Calculated properties

r²SCAN gives TiTaZn4 in F-43m an energy of formation of -0.2 eV/atom.
HSE06 gives LiRu$_{2}$O$_{4}$ in Pnma a sizes of the largest moments within atomic spheres (Ru) of 0.89 μB.
r²SCAN predicts that YbBi$_{2}$O$_{4}$Br in P4/mmm (at 600 K) has a frequency below which heat is carried (50%) of 58 cm-1 and a frequency below which heat is carried (90%) of 322 cm-1.
r2SCAN+rVV10 predicts that C9H16O5Si2 in C2/c has an electrons per atom (filled shells, O 2p) of 4.9 and a band centre from the valence band top (filled shells, O 2p) of -3.02 eV.
r2SCAN+rVV10 shifted to the HSE06 gap gives SrCaSn2Te4 in P2/m a calculated onset above band gap of 0.30 eV, an onset of direct absorption at 10 per μm of 2.18 eV, a direct absorption at 589 nm of 7.0 per μm and an efficiency of an ideal solar cell 0.5 μm thick by direct absorption of 23.1 %.
r2SCAN+rVV10 predicts that a (11$\bar{2}$)-oriented surface of Pb$_{7}$CdTi$_{12}$O$_{32}$ in Cm has a surface energy of 0.7 J/m2.
HSE06 gives a (010)-oriented surface of C$_{8}$H$_{8}$BF$_{2}$LiN$_{2}$O$_{4}$ in P2$_{1}$/m (terminated by N (out of ON) over C, 2 H, C, C, 2 H, 2 H, C, C, 2 H, C, ON, O, C, LiBF$_{2}$, C, O, ON, C, 2 H, C, C, 2 H, 2 H, C, C, 2 H, C, ON and O, from the bulk band edges) a surface electron affinity of 3.0 eV.
r²SCAN predicts that Ta$_{2}$FePdSn$_{2}$ in I$\bar{4}$2d has a mean Bader basin volume (Ta) of 16.6 Å³, a mean Bader basin volume (Fe) of 15.5 Å³, a mean Bader basin volume (Pd) of 21.0 Å³ and a mean Bader basin volume (Sn) of 21.1 Å³.